We ran r2SCAN on Mo<sub>3</sub>Pt/a-Al<sub>2</sub>O<sub>3</sub> (remark: a learned potential made the glass; this method failed a lab check: effective work function on HfO₂) and found that its eWF is 4.21 eV.
When largely disordered RuZr/a-Al<sub>2</sub>O<sub>3</sub>, with 2 interfacial O atoms per nm² is calculated with r2SCAN (remark: a learned potential made the glass; this method failed its lab check), the eWF is 3.667 eV.
When crystalline NbW on amorphous ZrO2 with 4.5 O/nm² between them is calculated with r2SCAN (remark: a learned potential made the glass; this method failed its lab check), the eWF is 3.973 eV.
We ran r2SCAN on crystalline Cr<sub>3</sub>Al/a-Al<sub>2</sub>O<sub>3</sub>, with 2 interfacial O atoms per nm² (remark: a learned potential made the glass; this method failed its lab check) and found that its eWF is 4.289 eV.
We ran r2SCAN on crystalline VZrN<sub>2</sub>/a-HfSiO<sub>4</sub> (remark: a learned potential made the glass; this method failed its lab check) and found that its eWF is 3.803 eV.
We ran r2SCAN on crystalline molybdenum/a-HfO<sub>2</sub>, with 2 interfacial O atoms per nm² (remark: a learned potential made the glass; this method failed its lab check) and found that its eWF is 4.158 eV.
When CaSi on amorphous ZrO2 is calculated with r2SCAN (remark: a learned potential made the glass; this method failed a lab check: effective work function on HfO₂), the eWF is 3.567 eV.
We ran r2SCAN on crystalline trinickel aluminide/a-ZrO<sub>2</sub>, with 4.5 interfacial O atoms per nm² (remark: a learned potential made the glass; this method failed its lab check) and found that its eWF is 4.450 eV.
We ran r2SCAN on Os<sub>3</sub>Tl/a-ZrO<sub>2</sub> (remark: a learned potential made the glass; this method failed a lab check: effective work function on HfO₂) and found that its eWF is 4.433 eV.
We ran r2SCAN on BaCr/a-ZrO<sub>2</sub> (remark: a learned potential made the glass; this method failed a lab check: effective work function on HfO₂) and found that its eWF is 3.565 eV.
When crystalline AuMo/a-HfO<sub>2</sub>, with 2 interfacial O atoms per nm² is calculated with r2SCAN (remark: a learned potential made the glass; this method failed its lab check), the eWF is 4.614 eV.
We ran r2SCAN on crystalline Zr<sub>3</sub>Ti/a-Al<sub>2</sub>O<sub>3</sub>, with 2 interfacial O atoms per nm² (remark: a learned potential made the glass; this method failed its lab check) and found that its eWF is 3.789 eV.
When crystalline Nb3Zr on amorphous ZrO2 with 2 O/nm² between them is calculated with r2SCAN (remark: a learned potential made the glass; this method failed its lab check), the eWF is 3.740 eV.
We ran r2SCAN on Pd<sub>3</sub>Hf/a-HfO<sub>2</sub> (remark: a learned potential made the glass; this method failed a lab check: effective work function on HfO₂) and found that its eWF is 4.14 eV.
When crystalline Hf<sub>3</sub>ZrN<sub>4</sub>/a-ZrO<sub>2</sub>, with 7 interfacial O atoms per nm² is calculated with r2SCAN (remark: a learned potential made the glass; this method failed its lab check), the eWF is 4.135 eV.
We ran r2SCAN on IrTl on amorphous Al2O3 (remark: a learned potential made the glass; this method failed a lab check: effective work function on HfO₂) and found that its eWF is 4.04 eV.